r2SCAN gives SrLa2ZnO5 (Pnma) a formation energy from the elements of -3.00 eV/atom.
r2SCAN gives YInNb2O8 (P2) a crystallographic density Dx of 5.780 g/cm3, a nearest-neighbor distance averaged over all atoms of 1.959 Å, an a-axis length of 5.013 Å, a lattice constant b of 5.719 Å, a unit-cell parameter c of 5.192 Å and a conventional unit cell angle β of 92.76 °.
HSE06 gives Cu2MnTiS2Se2 (Fmm2) (remark: not the ground state) a formation energy from the elements of -0.88 eV/atom.
r2SCAN shifted to the HSE06 gap predicts that AgMgCr2O8 (C2/m) has a static index of refraction (electronic only) of 2.29, an electronic part of the relative permittivity (εel) of 5.26, a zero-frequency electronic birefringence Δn(0) of 0.207, a Δn(589 nm) of 1.056 and an E_onset (direct absorption, α = 1/μm) of 1.96 eV.
r2SCAN gives full-Heusler Mn2VSi a lightness in the CIE L*a*b* color space of 80, a color coordinate a* of 3, a colour coordinate b* of -5 and a C* of 6.
r2SCAN gives YPd4Sn (Pbam) a Fermi-level density of states of 0.47 per eV per atom.
r2SCAN gives Ga8C (P63/mmc) a crystallographic density Dx of 6.04 g/cm3, a formation energy with respect to competing phases of 241 meV atom⁻¹, a cohesive energy of the solid of 3.13 eV/atom and a N(EF) of 0.26 per eV per atom.
HSE06 + spin-orbit coupling gives Mo3Al8 (C2/m) a ni at 300 K of 4e+17 per cm³, a ni at 600 K of 9e+18 per cm³ and a ni at 900 K of 3.6e+19 per cm³.
r2SCAN predicts that Ca2PtGe3 (Fmmm) has a N_3d(EF) of Ca in states/(eV·Ca atom) of 0.25, a N_5d(EF) of Pt in states/(eV·Pt atom) of 0.23, a N_4s(EF) of Ge in states/(eV·Ge atom) of 0.008 and a N_4p(EF) of Ge in states/(eV·Ge atom) of 0.36.
r2SCAN+rVV10 predicts that CaMgBi2 (P4/nmm) has a shear modulus G of 24.1 GPa, a Young's modulus of 59.4 GPa, a negative ratio of transverse to axial strain of 0.23, a crystallographic density Dx of 6.81 g/cm3, an incompressibility K of 35.9 GPa and a universal elastic anisotropy index of 0.38.
r2SCAN, against HSE06's band edges predicts that Ga-site Cr in ZnGaAsS (R3m) has a donor energy level below the bottom of the conduction band of 1.65 eV, an acceptor ionization energy of 1.26 eV and a trap depth of the deepest defect level, relative to the nearest band edge of 0.66 eV.
r2SCAN+rVV10 predicts that Tl3PuBr2Cl6 (C2/m) has a net spin moment of 0.38 Bohr magnetons per atom.
revTPSS predicts that CsCeCdSe3 (Cmcm) has a net spin moment of 0.17 Bohr magnetons per atom.
r2SCAN+rVV10 predicts that Ba2GeTe2Se2 (P21/m) (at a temperature of 600 K) has a κL along a of 0.47 W m⁻¹ K⁻¹, a lattice thermal conductivity along [010] of 0.53 W m⁻¹ K⁻¹ and a lattice thermal conductivity along the c axis of 0.51 W m⁻¹ K⁻¹.
HSE06 predicts that Mn 2p3/2 in NdMn2Si2 (I4/mmm) has an electron binding energy with the Fermi level taken as zero of 637.70 eV.
HSE06 + spin-orbit coupling predicts that Al0.3125Ga0.6875As0.25P0.75/AlP on AlP(001) has a conduction band discontinuity ΔEc (positive if higher in the second layer) of -0.419 eV, a valence band discontinuity ΔEv (positive if higher in the first layer) of 0.620 eV, a computed band gap of the first layer of 2.048 eV and a computed band gap of the second layer of 2.250 eV.
r2SCAN predicts that ordered Mg0.5Zn2.5Pd2 (P4/mmm) has an intensity reflection coefficient at 450 nm of 53 %, an intensity reflection coefficient at 550 nm of 68 %, an intensity reflection coefficient at 633 nm of 73 % and an intensity reflection coefficient at 650 nm of 75 %.
r2SCAN predicts that the (100) surface of AlSb (P42/mnm) (11.2 Å film) has an E_vac − E_VBM of 5.22 eV. Experiment gives AlSb (phase not stated) a surface ionisation energy of 5.22 eV (photothreshold).
r2SCAN gives VNb2C2 (Immm) a formation energy from the elements of -0.61 eV/atom.
r2SCAN predicts that ScMgPd2 (P4/mmm) has a plasma energy ħω_p of 6.2 eV, a root-mean-square Fermi velocity of 0.78 ×10⁶ m/s, an ω_log of 11 meV, an Allen–Dynes root-mean-square phonon frequency ω2 of 16 meV, an Eliashberg function moment 2∫ω α²F(ω) dω of 63 meV² and a λ-weighted median phonon energy of 11 meV.
r2SCAN+U and HSE06 gives FeTe6O13 (P-1) a maximum polar-mode LO frequency ωLO of 786 1/cm.
MACE-MPA-0 (machine-learned potential) gives ordered GaAs0.5Sb0.5 (R3m) (+2% isotropic strain within the (10-10) plane) a mean atomic volume of 27.4 A^3/atom.
r2SCAN with HSE06 band edges gives Mg-site Ni in Mg2ZnSe2S (Cmc21) an emission FWHM at 300 K for hole capture in charge state -1 of 0.29 eV.
r2SCAN+rVV10 predicts that RbSmTe2 (R-3m) has an energy separation ΔE to the next valence band of 0.00 eV.
r2SCAN + spin-orbit coupling predicts that electrons in Bi2O3 (P63mc) has a peak thermoelectric power factor per relaxation time at 300 K for a thermopower magnitude of 100 μV/K or more of 5.7 ×10¹⁰ W/(m K² s).
r2SCAN+rVV10 gives NaPb2InCl6 (R3) a computed minimum direct band gap with spin-orbit coupling of 2.50 eV.
r2SCAN gives Rb4IO6 (R-3c) a formation energy from the elements of -1.19 eV/atom.
r2SCAN shifted to the HSE06 gap gives Li5TlO4 (P42/nmc) a static index of refraction (electronic only) of 1.88, an electronic part of the relative permittivity (εel) of 3.55, a refractive index at 589 nm of 1.96, a zero-frequency electronic birefringence Δn(0) of 0.016, a Δn(589 nm) of 0.018 and an Abbe number of 15.
r2SCAN gives a (101)-oriented Ru4NiAl5 surface (P4/mmm) (11.7-Å-thick slab) a mean density of states in a window of roughly ±0.2 eV centred on EF of 0.648 states/eV per atom.
r2SCAN+rVV10 gives C20H20I3N4O2Re (P-1) a shear modulus G of 3.7 GPa, a Young's modulus of 9.8 GPa, a negative ratio of transverse to axial strain of 0.34, a crystallographic density Dx of 2.43 g/cm3, an incompressibility K of 9.9 GPa and a universal elastic anisotropy index of 7.8.
r2SCAN predicts that BeSeO4 (I-4) has a formation energy from the elements of -1.43 eV/atom. Measurements on BeSeO4 (phase not stated) find a formation enthalpy of -884.6 kJ/mol, or -1.528 eV/atom (single crystal, 298.15 K, solution calorimetry).
r2SCAN gives L12 VPd3 (at a temperature of 600 K) a median mean free path of heat carriers of 3.9 nm, a median group velocity vg of the heat carriers of 2.3 km/s and a median phonon scattering time for heat-carrying modes of 1.7 ps.